First-principles data

## CuPt-ordered Ga0.5Al0.5As in R3m, (0001) biaxial strain, ε_∥ = +1.5%, ε_⊥ = 0
r²SCAN results
calculated band gap: 1.03 eV

## Zn3In2O6 in R3m
r²SCAN results
Fröhlich α (electrons): 1.08
polaron binding energy E_pol (electron): 59 meV
conduction-band polaron mass: 0.24 mₑ
Fröhlich coupling constant α for holes: 4.12
polaronic binding energy of a hole: 229 meV
average energy of the polar longitudinal-optic modes: 54 meV

## Ru4AlSi3 (ruthenium aluminum silicide) in P4/mmm
r²SCAN results
heat of formation: -0.73 eV per atom

## V2PdN in P63/mmc, on the lattice of Ti2PdN
r²SCAN results
average nearest-neighbor distance: 2.221 Å
avg. NN distance at the V site (3 neighbors): 2.014 Å

## TlCrO4Br in C2/m
r²SCAN results
calculated band gap: 1.73 eV

## LiAsF6 in R-3, As-on-Li antisite
HSE06 results
transition level ε(2+/0) measured from the VBM: 4.74 eV
transition level ε(2+/0) measured down from the CBM: 3.64 eV
transition level ε(0/-) measured from the VBM: 6.17 eV
transition level ε(0/-) measured down from the CBM: 2.21 eV
transition level ε(-/2-) measured from the VBM: 6.29 eV
transition level ε(-/2-) measured down from the CBM: 2.09 eV

## Ag2PdO2 in Immm
r²SCAN+rVV10 results
volumetric mass density: 8.79 g/cm3
signed distance to the hull of all other phases (positive above): 30 meV per atom
E_coh: 3.62 eV per atom

## film of copper diselenide (101) on tetragonal germanium dioxide (100)
r²SCAN+rVV10 results
minimum atom–atom distance between film and substrate: 2.77 Å
interface dipole Δ: -0.659 eV

## Nb2Rh3Ir3 in Pmmm
r²SCAN results
DOS at E_F with SOC: 0.39 per eV per atom
E_coh with spin-orbit coupling: 6.58 eV per atom

## melt-quenched amorphous silicon aluminum oxide (Si0.54Al0.46O1.77)
r²SCAN+rVV10 results
remark: a learned potential made the glass; this method failed its lab check; its conductivities tend to be low
harmonic (Allen-Feldman) thermal conductivity at 600 K: 1.22 W m⁻¹ K⁻¹

## TaTe4 in P4/ncc
r²SCAN+rVV10 results
remark: metallic, and in good metals electrons carry most of the heat
K/μ: 1.64
longitudinal wave velocity: 3.16 km s⁻¹
transverse sound velocity: 1.83 km s⁻¹
mean acoustic wave velocity: 2.03 km s⁻¹
T_Debye: 196 K
κ_L,min: 0.40 W m⁻¹ K⁻¹

## ordered Cs2NaYOF5 in Fmmm
HSE06 results
calculated band gap: 4.36 eV

## CsAuCl4 in C2/c, holes
r²SCAN+SOC results
thermoelectric power at 900 K and a carrier density of 1e+18 cm⁻³: 810 μV/K
thermoelectric power at 900 K and a carrier density of 1e+19 cm⁻³: 611 μV/K
thermoelectric power at 900 K and a carrier density of 1e+20 cm⁻³: 413 μV/K
thermoelectric power at 900 K and a carrier density of 1e+21 cm⁻³: 214 μV/K

## monoclinic Sc2O3, Mn replacing Sc, on the 4i (0.47, 0, 0.18) site
r²SCAN with HSE06 band edges results
remark: further charges may be stable
luminescence band width at 300 K for capture of an electron by the defect with charge +1: 0.74 eV

## Mn2VSe4 (manganese vanadium selenide) in C2/m
r²SCAN+SOC results
magnetocrystalline anisotropy energy per unit volume: 0.10 MJ/m³
MCA energy: 0.030 meV per magnetic atom
μ₀H_K: 0.29 T
dimensionless magnetic hardness (κ): 0.40
theoretical limit of the magnetic energy product (BH)_max: 139 kJ/m³
net spin magnetization: 0.90 T

## ScZrCu in Fmmm
r²SCAN results
R at λ = 450 nm: 54 %
R at λ = 550 nm: 60 %
R at λ = 633 nm: 71 %
R at λ = 650 nm: 71 %

## X1-La2SiO5, hole transport
HSE06+SOC results
thermoelectric power at 600 K and a carrier density of 1e+18 cm⁻³: 700 μV/K
thermoelectric power at 600 K and a carrier density of 1e+19 cm⁻³: 501 μV/K
thermoelectric power at 600 K and a carrier density of 1e+20 cm⁻³: 305 μV/K
thermoelectric power at 600 K and a carrier density of 1e+21 cm⁻³: 123 μV/K

## amorphous Zn41Ga32In27 oxide
r²SCAN+rVV10 results
remark: a learned potential made the glass
specific mass: 5.82 g/cm3

## chalcopyrite GaCuS2
r²SCAN results
K_0: 86 GPa
experiment: bulk modulus = 96 GPa (chalcopyrite)

## Ag2Ba2SeTeF2 in P4mm, Bi replacing Se, 1/4 substitution
HSE06 results
calculated largest eigenvalue gap in the neighborhood of the Fermi level: 1.517 eV
calculated energy of the lowest unoccupied state relative to the highest occupied state: 0.000 eV
maximum spin magnetic moment on a single atom: 0.245 μB

## VO5P in P4/n
r²SCAN results
K_0: 45 GPa

## olivine Fe2SiS4
r²SCAN results
K/μ: 2.04
longitudinal wave velocity: 5.77 km s⁻¹
transverse sound velocity: 3.14 km s⁻¹
mean acoustic wave velocity: 3.50 km s⁻¹
T_Debye: 397 K
κ_L,min: 0.97 W m⁻¹ K⁻¹

## Mg2Pd2In in Immm
r²SCAN results
heat of formation: -0.55 eV per atom

## Au-Ag-In compound Au5Ag4In2 in Pbam, neutral Au vacancy (next to 8 Ag and 4 Au), simulation box of 44 atoms
r²SCAN results
average displacement of first-nearest-neighbor atoms away from the defect site: -0.078 Å
maximum host-atom displacement: 0.219 Å

## ruthenium(0001)/antimony trioxide (100)
r²SCAN+rVV10 results
remark: this method failed a lab check: a work of adhesion's change between two substrates
work of separation W_sep: 0.97 J/m²
work of adhesion (capped at twice the metal surface energy): 0.97 J/m²
contact angle: 134 °

## Li2KBN2 in I4/mmm
r²SCAN shifted to the HSE06 gap results
refractive index extrapolated to infinite wavelength: 1.85
ion-clamped dielectric constant: 3.41
optical constant n at 589 nm: 1.88
optical birefringence (λ → ∞): 0.257
Δn at 589 nm: 0.282
Abbe number: 33

## LuPdAs (lutetium palladium arsenide) in P-62m, conduction-band electrons
HSE06+SOC results
thermoelectric power at 600 K and a carrier density of 1e+18 cm⁻³: -1 μV/K
thermoelectric power at 600 K and a carrier density of 1e+19 cm⁻³: -2 μV/K
thermoelectric power at 600 K and a carrier density of 1e+20 cm⁻³: -9 μV/K
thermoelectric power at 600 K and a carrier density of 1e+21 cm⁻³: -44 μV/K

## TlMn2InBr8 (thallium manganese indium bromide) in C2/m
r²SCAN+U+rVV10 results
electron DOS mass m_de: 3.6 mₑ
N_C (300 K): 1.7e+20 per cm³
energy distance to the next-lowest conduction band with the same spin orientation: 0.23 eV
hole mass: 4.0 mₑ
valence band DOS mass: 7.5 mₑ
VB effective density of states at 300 K: 5.1e+20 per cm³

## VGaO2 (vanadium gallium oxide) in R-3m
r²SCAN+D3(BJ) results
remark: doubtful: the cells may be in different spin or electronic states, so their differences needn't come from the stated change
volume: 10.6 A^3/atom

## NbNi2Si (niobium nickel silicide) in Fm-3m
vdW-DF2 results
lowest q = 0 optical phonon frequency ν_opt (minus sign if imaginary): 121.1 1/cm
reflectance at 589 nm: 49.66 %
optical constant n at 589 nm: 4.215
imaginary refractive index (589 nm): 2.509
optical constant n at 193 nm: 1.451
imaginary refractive index (193 nm): 2.398

## Fe-Rh-Ir compound Fe3Rh2Ir4 in C2/m
r²SCAN results
ρ × λ (worst axis): 25.3 ×10⁻¹⁶ Ω m²

## Dy3NTe3 in P21/c
r²SCAN and r²SCAN+rVV10 results
low-frequency dielectric constant: 18.7